First-principles data

Within r²SCAN+U+rVV10, Na2TlTiCl6 (space group P1) is found to have a formation enthalpy of -1.8 eV/atom.